Hf3.75Sc1.25Ge4 (space group Pnma, orthorhombic), substitutionally disordered alloy | r²SCAN | cell volume per atom 19 Å3/atom